* Sr₂ZnSiS₅ (Pnma, orthorhombic): DFT (r2SCAN) unit cell volume (Z = 4) 844.9 Å³
* La₄Pd₃Rh (Cm, monoclinic): MACE-MPA-0 (machine-learned potential) unit cell volume 407.7 Å³, number of formula units Z 2
* TiMoPd (P4/nmm): DFT (r2SCAN) unit cell volume (6 atoms) 92.78 Å³
* TaSnSe₄ (P2/m, monoclinic): PBE+D3(BJ) unit cell volume 144.9 Å³, number of formula units Z 1
* body-centered cubic Ta: rSCAN unit cell volume 36.11 Å³, number of atoms in the cell 2
* RbNa₂H₃ (Immm, orthorhombic): DFT-PBEsol unit cell volume 215.9 Å³, number of formula units Z 2
* TiFeN (P4/nmm): DFT (r2SCAN) unit cell volume (Z = 2) 63.13 Å³
* Ru₃PtTiSi₅ (P4mm, tetragonal): DFT-PBE unit cell volume (Z = 1) 134.7 Å³
* cubic CsFeO₂: hybrid DFT (HSE06) unit cell volume (32 atoms) 619.8 Å³
* NaPt3B (P6/mmm): DFT-PBEsol unit cell volume (10 atoms) 146.1 Å³
* MgAl (R3̄m, rhombohedral): EAM (force field) unit cell volume (hexagonal axes) 115.5 Å³, number of atoms in the cell 6
* Mn2C (Pnnm): DFT-PBEsol unit cell volume (Z = 2) 55.95 Å³
* TaNb₆ (I4/mmm, tetragonal): DFT (r2SCAN) unit cell volume 252.3 Å³, number of atoms in the cell 14
* Ba₃B₆Ge₂O₁₆ (P1̄, triclinic): PET-OMAD-S (machine-learned potential) unit cell volume 318.5 Å³, number of formula units Z 1, volume per atom 11.80 Å³
* IrSi (Pmmn, orthorhombic): MACE-MPA-0 (machine-learned potential) unit cell volume (4 atoms) 54.11 Å³
* Pd4AgZnI (P4/mmm): DFT (r2SCAN) unit cell volume (7 atoms) 126.0 Å³, volume per atom 18.00 Å³
* Ir₂InGa (P4/mmm, tetragonal): DFT (r2SCAN) unit cell volume 61.21 Å³, number of formula units Z 1
* AlHSe (P2₁2₁2₁, orthorhombic): r²SCAN+rVV10 unit cell volume 196.4 Å³, number of atoms in the cell 12
* BaCoZn₃ (Pm3̄m, cubic): OFR2 unit cell volume (Z = 1) 103.0 Å³, volume per atom 20.60 Å³
* GaInNAs (Pmn21): optB88-vdW unit cell volume 155.0 Å³, number of formula units Z 2
* ordered Mn₂Ga₀.₅Al₀.₅ (Cmmm, orthorhombic): PET-OMat-S (machine-learned potential) unit cell volume 139.3 Å³, number of atoms in the cell 12
* Nb₃Ni₂Os₇ (P4/mmm, tetragonal): DFT (r2SCAN) unit cell volume (Z = 1) 171.7 Å³
* Zn₃GeS₄ (Pmm2, orthorhombic): DFT (r2SCAN) unit cell volume 171.6 Å³, number of atoms in the cell 8
* CoPd₃Ni₂Si₃ (P3m1, trigonal): DFT-PBEsol unit cell volume (9 atoms) 123.9 Å³